Simulation summary

## BaMg₂PdGa (space group P4/mmm)
r²SCAN results
magnetisation: 0.079 T
spin polarisation at Fermi level: 3 %

## Bi2NpO6 (space group Pnnm)
r2SCAN+U results
magnetisation: 0.076 T

## Rb2KTiCl6 (space group Immm)
r2SCAN+U+rVV10 results
magnetisation: 0.039 T

## LaMnFeO₅ (space group Pbam)
r2SCAN+U results
magnetisation: 0.24 T

## Cs₅Ce₂F₁₂ (space group C2/m)
r2SCAN+U results
magnetisation: 0.028 T
spin polarisation at Fermi level: 100 %

## Hf₃ZrNb₈ (space group R3m)
r²SCAN results
magnetisation: 0.066 T
spin polarisation at Fermi level: -13 %

## Hf₃V₈Al (space group R3m)
r²SCAN results
magnetisation: 0.051 T
spin polarisation at Fermi level: -7 %

## Ti₃CrB₄ (space group Pmmm)
r²SCAN results
magnetisation: 0.18 T
spin polarisation at Fermi level: -47 %

## Pd₇Pt₅ (space group Cm)
r²SCAN results
magnetisation: 0.27 T
spin polarisation at Fermi level: -36 %

## NaCaPuBr₆ (space group P3̄1c)
r2SCAN+U results
magnetisation: 0.19 T

## RbHg₂MnBr₈ (space group P1̄)
r2SCAN+U+rVV10 results
magnetisation: 0.13 T

## La₂Al₂Si (space group Cmcm)
r²SCAN results
magnetisation: 0.050 T
spin polarisation at Fermi level: 15 %